Crystal & Space group & Functional & E$_g$^dir − E$_g$ (DD-r2SCANH) [eV] \\
\hline
9R-BaGeO3 & R-3m & DD-r2SCANH with spin-orbit coupling & 0.18 \\
double perovskite Ba$_2$ScTaO$_6$ & #225 & DD-r2SCANH with spin-orbit coupling & 0.00 \\
orthorhombic GeI$_2$ & #62 & DD-r2SCANH with spin-orbit coupling & 0.05 \\
tetragonal ThTiO$_4$ & #141 & DD-r2SCANH with spin-orbit coupling & 0.16 \\
orthorhombic Li$_2$ZnTiO$_4$ & #20 & DD-r2SCANH with spin-orbit coupling & 0.06 \\
rhombohedral NaTaO$_3$ & #161 & DD-r2SCANH with spin-orbit coupling & 0.00 \\
orthorhombic Rb$_2$Li$_{14}$Pb$_3$O$_{14}$ & #71 & DD-r2SCANH with spin-orbit coupling & 0.30 \\
rhombohedral AuScO$_2$ & #166 & DD-r2SCANH with spin-orbit coupling & 0.00 \\
trigonal CaCu$_2$S$_2$ & #164 & DD-r2SCANH with spin-orbit coupling & 0.00 \\
rhombohedral TlBrO$_3$ & #160 & DD-r2SCANH with spin-orbit coupling & 0.43 \\
monoclinic Na$_2$Ca$_5$I$_{12}$ & #12 & DD-r2SCANH with spin-orbit coupling & 0.07 \\
rhombohedral AuAlS$_2$ & #166 & DD-r2SCANH with spin-orbit coupling & 0.39 \\
rhombohedral Rb$_3$LuBr$_6$ & #167 & DD-r2SCANH with spin-orbit coupling & 0.01 \\
monoclinic La$_2$BeO$_4$ & #14 & DD-r2SCANH with spin-orbit coupling & 0.02 \\
CaFe2O4-type BaLa$_2$O$_4$ & - & DD-r2SCANH with spin-orbit coupling & 0.12 \\
ceria (CeO2) & Fm-3m & DD-r2SCANH with spin-orbit coupling & 0.13 \\
Rb2OsO2Cl4 & I4/mmm & DD-r2SCANH with spin-orbit coupling & 0.02 \\
orthorhombic Y$_3$O$_4$I & #63 & DD-r2SCANH with spin-orbit coupling & 0.16 \\
vacancy-ordered double perovskite Cs$_2$ZrCl$_6$ & - & DD-r2SCANH with spin-orbit coupling & 0.00 \\
cubic ZnSO$_4$ & #218 & DD-r2SCANH with spin-orbit coupling & 0.00 \\
orthorhombic PbYCuSe$_2$S & #63 & DD-r2SCANH with spin-orbit coupling & 0.25 \\
rhombohedral MgTiCl$_6$ & #146 & DD-r2SCANH & 0.00 \\
monoclinic Cu$_2$GeI$_4$ & #10 & DD-r2SCANH with spin-orbit coupling & 0.15 \\
ZrTi2S6 & P-31m & DD-r2SCANH with spin-orbit coupling & 0.38 \\
tetragonal Cs$_2$BaH$_4$ & #138 & DD-r2SCANH with spin-orbit coupling & 0.00 \\
BiSbSeS2 & R3m & DD-r2SCANH with spin-orbit coupling & 0.00 \\
anatase-type ZrO$_2$ & - & DD-r2SCANH with spin-orbit coupling & 0.22 \\
orthorhombic RbPH$_2$S$_4$ & #43 & DD-r2SCANH with spin-orbit coupling & 0.00 \\
NaZrMnH6 & F-43m & DD-r2SCANH with spin-orbit coupling & 0.33 \\
trigonal Mg$_2$In$_2$Se$_5$ & #164 & DD-r2SCANH with spin-orbit coupling & 0.00 \\
monoclinic LiAgAs$_2$Te$_4$ & #12 & DD-r2SCANH with spin-orbit coupling & 0.07 \\
monoclinic BiSbBr$_4$Cl$_2$ & #5 & DD-r2SCANH with spin-orbit coupling & 0.03 \\